{"compound": "orthorhombic Sr₂Si", "space_group": "#62", "method": "HSEsol", "magnetic moment [Bohr magnetons per atom]": 0.00}
{"compound": "CaMgBi", "space_group": "#62", "method": "r²SCAN+rVV10", "magnetic moment [Bohr magnetons per atom]": 0.00}
{"compound": "Ba₃Ti₃O₈", "space_group": "#12", "method": "DFT-HSE06", "magnetic moment [Bohr magnetons per atom]": 0.00}
{"compound": "gamma′-Co₄N", "system": "-1% uniaxial strain along [111]", "method": "WC", "magnetic moment [Bohr magnetons per atom]": 1.23}
{"compound": "C₁₀H₁₂CoN₂O₈S₂", "space_group": "#15", "method": "r²SCAN+rVV10", "magnetic moment [Bohr magnetons per atom]": 0.09}
{"compound": "Zr2Mn2Ge2C", "space_group": "I4/mmm", "method": "DFT-r2SCAN", "magnetic moment [Bohr magnetons per atom]": 0.00}
{"compound": "Ni₁₂AlAgCu₂", "space_group": "#2", "method": "HSE12", "magnetic moment [Bohr magnetons per atom]": 0.69}
{"compound": "Mg₂MnB₆", "space_group": "#55", "method": "DFT-r2SCAN", "magnetic moment [Bohr magnetons per atom]": 0.00}
{"compound": "Y₂FeMoO₆", "space_group": "#146", "method": "r²SCAN+U", "magnetic moment [Bohr magnetons per atom]": 0.20}
{"compound": "GaHfNbO₆", "space_group": "#14", "method": "DFT-HSE06", "magnetic moment [Bohr magnetons per atom]": 0.00}
{"compound": "Fe4Ni", "space_group": "C2/m", "method": "DFT-PBEsol", "magnetic moment [Bohr magnetons per atom]": 0.00, "expt.": "Fe0.8Ni0.2 (alloy): saturation moment per atom = 2.22 μB"}
{"compound": "Co₄Ni₄Pd", "space_group": "#139", "method": "DFT-r2SCAN", "magnetic moment [Bohr magnetons per atom]": 1.18}
{"compound": "TlRuI₃", "space_group": "#62", "method": "r²SCAN+rVV10", "magnetic moment [Bohr magnetons per atom]": 0.00}
{"compound": "TlCo₂SbCl₈", "space_group": "#12", "method": "r²SCAN+U+rVV10", "magnetic moment [Bohr magnetons per atom]": 0.00}
{"compound": "Rb₂AgTaS₄", "space_group": "#70", "method": "HSEsol", "magnetic moment [Bohr magnetons per atom]": 0.00}
{"compound": "RhCo5Ni", "space_group": "R3m", "system": "(11-20) surface, 3.8 Å film", "method": "DFT-PBEsol", "magnetic moment [Bohr magnetons per atom]": 1.53}